crystal, space group, functional, remark, result
CsNiCrF6, Imma, DFT-PBE, -, cell volume (36 atoms) 564.5 Å³; volume per atom 15.68 Å³
PtNiSi2 (platinum nickel silicide), Pmc2_1, DFT-PBEsol, -, volume of the conventional unit cell 106.4 Å³; number of formula units Z 2; volume per atom 13.30 Å³
SrMg2Pd, Cmcm, r²SCAN+rVV10, -, unit cell volume 400.6 Å³; number of atoms in the cell 16
EuFeGe3 (europium iron germanide), I4mm, PBEsol+U, -, conventional cell volume (10 atoms) 182.7 Å³
ZnAg2Br2I2, P1, r²SCAN+SOC, -, unit cell volume 230.5 Å³; number of formula units Z 1
Ba2LaUO6 (barium lanthanum uranium oxide), P2_1/c, DFT-r2SCAN, -, volume of the unit cell (Z = 2) 352.0 Å³
Fe-Co-Ni compound FeCoNi3, Cmcm, DFT-r2SCAN, -, cell volume V (Z = 4) 216.3 Å³; volume per atom 10.82 Å³
CoF4 (cobalt tetrafluoride), Cmce, r²SCAN+U, -, conventional cell volume 244.0 Å³; number of atoms in the cell 20
In3Au3S3Te2Se, Cm, DFT-PBEsol, -, volume of the unit cell 663.5 Å³; number of formula units Z 2
LaYTeS, R3m, r²SCAN+rVV10, -, "conventional cell volume (hexagonal axes, 12 atoms) 324.2 Å³; volume per atom 27.02 Å³"
HfTi2VSe8, P2/m, DFT-PBEsol, -, conventional cell volume (Z = 1) 251.5 Å³
Si3GeS4Se4, P1, PET-OMAD-S+D3(BJ) (machine-learned potential), -, volume of the conventional unit cell 265.2 Å³; number of formula units Z 1
Ni-Ag-Sn compound Ni3Ag3Sn2, Pm, DFT (LDA), -, cell volume 119.5 Å³; number of formula units Z 1
Ni2Cu3Zn2, R-3m, DFT-r2SCAN, -, "unit-cell volume (hexagonal axes, Z = 3) 242.8 Å³"
PbGeAs2, R3m, PBE+D3(BJ), -, volume of the conventional unit cell (hexagonal axes) 360.3 Å³; number of formula units Z 3
Ag2GeS3, Cmc2_1, DFT-r2SCAN, -, volume of the conventional unit cell 535.2 Å³; number of formula units Z 4; volume per atom 22.30 Å³
AlNaSiO4, I-4, DFT-PBEsol, -, conventional cell volume 188.4 Å³; number of atoms in the cell 14; volume per atom 13.46 Å³
A-type lutetia, -, SevenNet-l3i5 (machine-learned potential), -, volume of the unit cell 63.58 Å³; number of formula units Z 1
half-Heusler NiTbSb, F-43m, DFT-r2SCAN, -, conventional cell volume (12 atoms) 254.0 Å³
CoF3 (cobalt trifluoride), R-3c, MACE-MPA-0 (machine-learned potential), -, "conventional cell volume (hexagonal axes, Z = 6) 321.1 Å³"
TaNb2CN2, P-6m2, DFT-r2SCAN, -, unit-cell volume (6 atoms) 66.32 Å³
Zr2WVS8, Pmm2, r²SCAN+D3(BJ), -, cell volume V 239.3 Å³; number of formula units Z 1
NiPt(NH3)4(C2O4)2·4H2O, I222, r²SCAN+U+rVV10, -, volume of the unit cell 751.8 Å³; number of atoms in the cell 84
InSbO2S, Pnma, HSE06+D3, -, volume of the unit cell (20 atoms) 318.4 Å³
AsSbSTe2, Cm, PET-OMat-S (machine-learned potential), doubtful: it relaxed to a cell whose proportions differ from the given one's by over 8%, cell volume V (20 atoms) 599.0 Å³
Sr-Zn-In compound SrZnIn2, Cmcm, DFT-r2SCAN, -, cell volume V (Z = 4) 424.3 Å³
Zn3PBi, Pmm2, WC, -, volume of the unit cell (5 atoms) 108.7 Å³
CsMgAuSe2 (cesium magnesium gold selenide), P2/c, optB86b-vdW, -, unit-cell volume 292.7 Å³; number of atoms in the cell 10; volume per atom 29.27 Å³
TaSe2F, Imma, DFT-PBEsol, -, unit-cell volume (Z = 4) 405.4 Å³
ScCdGaAl, Pmmm, DFT-r2SCAN, -, unit-cell volume (Z = 1) 73.48 Å³; volume per atom 18.37 Å³
LaPd2Au2Ag, Imm2, DFT-r2SCAN, -, unit cell volume (Z = 2) 232.7 Å³; volume per atom 19.39 Å³
MoAl2Cu3, C2, EAM (force field), doubtful: it relaxed to a cell whose proportions differ from the given one's by over 8%, cell volume V (Z = 2) 175.3 Å³; volume per atom 14.61 Å³